DFT results

## Pd4In (space group #12)
r2SCAN results
σ_abs/V for a small spherical nanoparticle in water at λ = 400–700 nm: 21 μm²/μm³
σ_abs/V for a small spherical nanoparticle in water at λ = 700–1350 nm: 4.4 μm²/μm³

## LaCuHf2N4 (space group Cmcm), Cu vacancy
DD-RSH-CAM results
acceptor ionization energy (1−/0): 0.00 eV
E_CBM - E(1−/0): 1.02 eV

## Na3LiPt2O6 (space group #12)
r2SCAN results
spin-orbit-corrected cohesive energy E_coh: 4.09 eV per atom

## Mg2HgZnTe2S2 (space group #42)
PBEsol+U results
hole effective mass (harmonic mean over directions): 0.283 m_e
mixing energy relative to Mg2HgZnS4 and Mg2HgZnTe4 in the I-42m structure: 37.65 meV/atom

## LiZrNO (space group #187)
r2SCAN results
computed E_gap: 1.92 eV

## AgSn2Te3 (space group Immm), +3% uniaxial strain along [010], other dimensions held
r2SCAN results
lowest zone-centre optic mode frequency (negative when imaginary): -39.82 cm^-1

## Ba2RuF8 (space group #12)
r2SCAN results
mean-field transition temperature TMF: 2.1 K
Curie–Weiss temperature: -2.7 K
width of the magnon spectrum: 0.62 meV
maximum spin-wave velocity: 0.43 km/s

## Y6NbS12 (space group #148)
SOGGA results
near-Fermi-level density of states (DOS, window half-width ≈ 0.4 eV): 0.498 states/eV per atom

## RbPa(PO4)2 (space group P-3)
HSE06 results
computed E_gap: 4.50 eV

## CaNi2O4 (space group I41/amd)
r²SCAN+U results
distance between the nearest nickel and oxygen atoms: 1.90 angstrom
distance between the nearest calcium and oxygen atoms: 2.17 angstrom

## PbY2CdO6 (space group #146)
r2SCAN results
average partial charge on lead by Bader partitioning: 2.06 e
average partial charge on yttrium by Bader partitioning: 2.25 e
average partial charge on cadmium by Bader partitioning: 1.29 e
average partial charge on oxygen by Bader partitioning: -1.31 e

## Fe5RuAl6 (space group P2/m)
r2SCAN results
DOS at EF: 0.36 per eV per atom

## Na3Ce2ZrSe6 (space group #12)
r²SCAN+rVV10 results
distance between the nearest zirconium and selenium atoms: 2.74 angstrom
distance between the nearest sodium and selenium atoms: 2.93 angstrom
distance between the nearest cerium and selenium atoms: 2.94 angstrom

## HfRu4Ga3 (space group #47)
r2SCAN results
bare conduction-electron plasma energy Ep: 4.91 eV
minimum unscreened ħω_p over polarizations: 3.87 eV
position of the lowest plasmon resonance: 19.46 eV
solar energy absorption of an opaque layer: 47 %
visible light transmittance of a 10 nm film: 33 %
spectral extent of optical hyperbolicity: 0.00 eV

## C28H24N6NiO4S4 (space group P-1)
r²SCAN+rVV10 results
number of electrons in occupied 2p states per N atom: 3.2
N 2p-band center vs. VBM (occupied states): -5.43 eV
number of electrons in occupied 1s states per H atom: 0.6
H 1s-band center vs. VBM (occupied states): -7.40 eV
number of electrons in occupied 3d states per Ni atom: 8.7
Ni 3d-band center vs. VBM (occupied states): -1.93 eV

## cubic Cu(100) with a cubic V3Sn(100) overlayer
r²SCAN+rVV10 results
work of separation: 3.20 J/m^2
shortest interatomic distance across the interface: 2.51 angstrom
contact potential across the interface: -0.130 eV